Computed values

[r2SCAN+rVV10] GaAl2PAs2 [Cm, no. 8]: volume of the conventional unit cell = 262.2 Å³, number of atoms in the cell = 12, volume per atom = 21.85 Å³
[r²SCAN] NbRhSi [Pnma]: cell volume = 175.7 Å³, number of formula units Z = 4, volume per atom = 14.64 Å³
[optPBE-vdW] TiPdGeSi [Pmn21, no. 31]: conventional cell volume = 125.8 Å³, number of formula units Z = 2
[LDA] CuIn5Se8 [P-42m]: volume of the unit cell = 370.2 Å³, number of atoms in the cell = 14
[r²SCAN] LaTh2 [P4/nmm, no. 129]: cell volume = 201.1 Å³, number of atoms in the cell = 6, volume per atom = 33.51 Å³
[PBEsol] Sc4Zr2ZnGaC2 [I4/mmm]: volume of the unit cell (Z = 2) = 350.1 Å³
[r²SCAN] Li2SbAsS4 [Imma, no. 74]: unit cell volume = 613.1 Å³, number of formula units Z = 4
[r²SCAN] PbCd2SnSe4 [Fmmm, no. 69]: unit cell volume = 1643 Å³, number of formula units Z = 8
[r2SCAN+rVV10] ZnSn2F6 [C2/m, no. 12]: volume of the unit cell (18 atoms) = 257.6 Å³
[r²SCAN] CdPb2Zn2Se5 [R3m, no. 160]: unit-cell volume (hexagonal axes) = 890.1 Å³, number of formula units Z = 3, volume per atom = 29.67 Å³
[MACE-MPA-0 (machine-learned potential)] In4PAs2Sb [R3m, no. 160]: unit cell volume (hexagonal axes) = 730.3 Å³, number of formula units Z = 3
[HSE06] SrAg2GeS4 [I222]: volume of the unit cell (Z = 2) = 365.9 Å³
[rigid-ion Morse (force field)] BaMgO2 [P4/nmm, no. 129]: cell volume V = 121.7 Å³, number of formula units Z = 2, volume per atom = 15.22 Å³
[rev-vdW-DF2] Sn3TaSe6Te2 [P2/m, no. 10]: unit cell volume (12 atoms) = 335.4 Å³
[MS0] LuSb2O4Cl [P4/mmm, no. 123]: cell volume V (Z = 1) = 122.1 Å³
[r2SCAN+rVV10] Pt2ThSe4 [Cc, no. 9]: cell volume V = 668.4 Å³, number of formula units Z = 4